Calculated properties

| formula | symmetry | case | method | result |
|---|---|---|---|---|
| CaMgAsCl | R-3m | - | HSE06+D3 | lowest optical phonon at the zone centre (negative if imaginary) 65.33 cm⁻¹ |
| RbCdSbBr3Cl3 | P1 | uniaxially strained by -0.8% along [100] | r2SCAN | lowest optical phonon at the zone centre (negative if imaginary) 26.09 cm⁻¹; mean electronic relative permittivity 3.237; long-wavelength refractive index (mean over directions) 1.799 |
| Hf3Nb | Cmcm | - | PET-OMat-S (machine-learned potential) | lowest optical phonon at the zone centre (negative if imaginary) 46.21 cm⁻¹ |
| Ti5Te | Cmmm | at 12 GPa | PET-OMAD-S (machine-learned potential) | lowest optical phonon at the zone centre (negative if imaginary) 95.19 cm⁻¹ |
| In2AlP2Sb | P3m1 | lattice fixed to that of In2GaP2Sb | r2SCAN | lowest optical phonon at the zone centre (negative if imaginary) 40.79 cm⁻¹ |
| Y2RuNi | P4/mmm | - | SevenNet-0 (machine-learned potential) | lowest optical phonon at the zone centre (negative if imaginary) 90.68 cm⁻¹ |
| Ag3Sc2Au2Zn | P-4m2 | - | SevenNet-l3i5 (machine-learned potential) | lowest optical phonon at the zone centre (negative if imaginary) 54.65 cm⁻¹ |
| NbNi | P21/m | - | r2SCAN | lowest optical phonon at the zone centre (negative if imaginary) 95.57 cm⁻¹ |